DFT results

Calculations on Rb<sub>2</sub>KCeF<sub>6</sub> (space group P2<sub>1</sub>/c) with r2SCAN+U yield an electrons per atom (filled shells, Rb 4p) of 6.0, a band centre from the valence band top (filled shells, Rb 4p) of -11.61 eV, an electrons per atom (filled shells, K 3p) of 6.0, a band centre from the valence band top (filled shells, K 3p) of -13.76 eV, an electrons per atom (filled shells, Ce 5d) of 1.0 and a band centre from the valence band top (filled shells, Ce 5d) of -5.86 eV.
With r2SCAN+rVV10 with HSE06 band edges, we obtain for Sn<sub>As</sub> in Ba<sub>3</sub>Si<sub>2</sub>As<sub>4</sub> (space group C2/c) (8f (0.25, 0.2, 0.29), growth conditions giving the lowest defect formation energy) (remark: further charges may be stable) a formation energy with Fermi level at valence band top (charge +3) of 0.76 eV, a formation energy with Fermi level at valence band top (charge +2) of 0.94 eV, a formation energy with Fermi level at valence band top (charge +1) of 1.03 eV, a formation energy with Fermi level at valence band top (charge 0) of 1.48 eV and a formation energy with Fermi level at valence band top (charge -1) of 2.48 eV.
With r2SCAN+rVV10 with HSE06 band edges, we obtain for Pr on Tm's site in CsTmS2 (space group R-3m) (in the growth that favours it most) a formation energy with Fermi level in mid gap of 0.15 eV.
With PET-MAD-S 1.6 (machine-learned potential), we obtain for Ga<sub>3</sub>As<sub>2</sub>Sb (space group Pmn2<sub>1</sub>) a mean lattice thermal conductivity at 300 K of 19.14 W/(m K) and a mean lattice thermal conductivity at 300 K with a single isotope of each element of 19.49 W/(m K).
With r²SCAN, we obtain for the (1 0 0) surface of full-Heusler Pd<sub>2</sub>MnGe (terminated by half a plane of Pd over MnGe) a moment within spheres of topmost atoms (Mn) of 4.20 μB.
Calculations on Sr<sub>2</sub>Mg<sub>3</sub>O<sub>5</sub> (space group Immm) (uniaxial [001] strain of +1.6%, laterally clamped) with r²SCAN yield a lowest optical phonon at the zone centre (negative if imaginary) of -87.41 cm⁻¹, a mean electronic relative permittivity of 3.440 and a long-wavelength refractive index (mean over directions) of 1.855.
With r²SCAN, we obtain for SrBiIn<sub>2</sub>O<sub>6</sub> (space group R3) an electrons per atom (filled shells, Bi 6s) of 1.5, a band centre from the valence band top (filled shells, Bi 6s) of -8.86 eV, an electrons per atom (filled shells, Bi 6p) of 1.3, a band centre from the valence band top (filled shells, Bi 6p) of -3.97 eV, an electrons per atom (filled shells, In 5s) of 0.6 and a band centre from the valence band top (filled shells, In 5s) of -5.46 eV.
Calculations on Li<sub>2</sub>BaO<sub>2</sub> (space group P-3m1) with DFT-LDA (remark: doubtful: it includes the strain energy of another functional's geometry) yield a formation energy of -2.25 eV/atom.
With MACE-MPA-0 (machine-learned potential), we obtain for CoCuAl<sub>4</sub> (space group R-3m) a lowest optical phonon at the zone centre (negative if imaginary) of 102.0 cm⁻¹.
With r2SCAN+rVV10, we obtain for La<sub>2</sub>SnAs<sub>4</sub> (space group P-4m2) a plasma frequency of 3.65 eV, a rms Fermi velocity of 7.21 ×10⁵ m/s, a resistivity times mean free path of 29.4 ×10⁻¹⁶ Ω m², a lowest plasma frequency of 1.72 eV, a highest plasma frequency of 4.30 eV and a resistivity times mean free path along best axis of 22.4 ×10⁻¹⁶ Ω m².
Calculations on Co<sub>2</sub>ZnGa (space group I4/mmm) with PBEsol+DMFT yield a largest lasting moment of a d shell in the paramagnet of 0.842 μB, a largest instantaneous moment of a d shell of 1.577 μB and a mass enhancement of the quasiparticles of 2.203.
With r2SCAN+U, by a search for non-collinear orders, we obtain for TiTcO<sub>4</sub> (space group P1) a net moment with spins free to turn of 0.00 μB per formula unit.
With r2SCAN+rVV10 with HSE06 band edges, we obtain for TaN(10-11) [P-62m] on SiGe(110) [F-43m] (remark: this method failed a lab check: a barrier's change between two metals on one substrate) an electron barrier of 0.53 eV and a hole barrier of 0.48 eV.
Calculations on Si<sub>3</sub>GeC<sub>4</sub> (space group Cm) (Cm ordering, 38% unlike pairs) with HSE yield a calculated band gap of 3.05 eV.
Calculations on a-Fe<sub>50</sub>Ni<sub>33</sub>P<sub>17</sub> with r²SCAN (remark: a learned potential made the glass) yield a density of 7.61 g/cm³.
With r²SCAN, we obtain for La<sub>3</sub>Pt<sub>8</sub>Ga (space group R3m) an interband ε2 (3 eV) of 17 and an interband ε2 (5 eV) of 9.2.
Calculations on AgGaSiS<sub>4</sub> (space group I-4) with r²SCAN (remark: signs depend on the cell's orientation) yield a piezoelectric strain coefficient (d14) of -6.0 pC/N, a piezoelectric strain coefficient (d15) of -5.9 pC/N, a piezoelectric strain coefficient (d31) of -0.2 pC/N and a piezoelectric strain coefficient (d36) of -8.9 pC/N.
Calculations on MgTi<sub>5</sub>Pd<sub>6</sub> (space group Immm) with r²SCAN yield a volume of 15.5 Å³/atom.
With rMS-RPBEl, we obtain for BaFeZnF<sub>6</sub> (space group P312) (remark: doubtful: the run may have ended in a false, metastable or unconverged electronic or spin state) a formation energy of -2.57 eV/atom.
Calculations on CaY<sub>2</sub>RhO<sub>6</sub> (space group P2<sub>1</sub>/c) with r²SCAN yield a magnetisation of 0.093 T.
Calculations on Co<sub>Al</sub> in a-O<sub>0.625</sub>Al<sub>0.25</sub>Si<sub>0.125</sub> (mean across sites) with HSE (remark: this method failed its lab check; a learned potential made the glass; HSE06 spreads holes too much in silica) yield a transition level above valence band (+1/0) of 0.51 eV, a transition level below conduction band (+1/0) of 5.22 eV, a transition level above valence band (0/-1) of 2.64 eV and a transition level below conduction band (0/-1) of 3.10 eV.
Calculations on SrCaIr<sub>2</sub>O<sub>6</sub> (space group C2/m) (2/2 superlattice) with SevenNet-l3i5 (machine-learned potential) yield a volume of 12.2 Å³/atom.
With r²SCAN, we obtain for Ba<sub>2</sub>SrSbO<sub>6</sub> (space group R-3) a plasma frequency of 0.96 eV, a rms Fermi velocity of 1.02 ×10⁵ m/s, a resistivity times mean free path of 60.9 ×10⁻¹⁶ Ω m², a lowest plasma frequency of 0.93 eV, a highest plasma frequency of 0.97 eV and a resistivity times mean free path along best axis of 59.3 ×10⁻¹⁶ Ω m².
With PET-OMat-S (machine-learned potential), we obtain for TiMo<sub>4</sub>Ru (space group C2/m) a bulk modulus of 223 GPa.